Calculated properties

CaFeIrP<sub>2</sub> (space group I-4m2)
functional: DFT (r2SCAN)
bulk modulus: 84 GPa

Cu<sub>2</sub>Mn<sub>3</sub>O<sub>8</sub> (space group C2/m)
functional: r²SCAN+U
energy above hull: 12 meV/atom
density: 5.32 g/cm³
lab value: density 5.23 g/cm³ (monoclinic, single crystal, directly measured density, not X-ray)

SrLaAuSe<sub>2</sub>S (space group Cmcm), S vacancy (V<sub>S</sub>)
functional: r²SCAN+rVV10 with HSE06 band edges
remark: further charges may be stable
emission width at 300 K (electron capture at charge +2): 0.39 eV

SrSnV<sub>2</sub>O<sub>8</sub> (space group C2/c), vanadium vacancy (Vac<sub>V</sub>), in the growth limit that most favours this defect
functional: r²SCAN with HSE06 band edges
formation energy with Fermi level in mid gap: 6.42 eV

Zr<sub>2</sub>MoO<sub>7</sub> (space group C2/c)
functional: r²SCAN+rVV10
density: 4.49 g/cm³
energy above competing phases: 106 meV/atom
cohesive energy: 6.81 eV/atom

C3S8 (space group P-1)
functional: rev-vdW-DF2
calculated smallest direct gap: 1.546 eV

HoCo₁₂B₆ (space group R-3m)
functional: DFT (r2SCAN)
shear modulus: 117 GPa
Young's modulus: 297 GPa
Poisson ratio: 0.27
density: 8.43 g/cm³
hydrostatic bulk modulus: 218 GPa
universal anisotropy index: 0.27

(010)-oriented Y<sub>6</sub>GaTe<sub>5</sub> surface (space group C2/m), top layer Te, then Te and 2 Y
functional: r²SCAN+rVV10
surface energy: 0.85 J/m²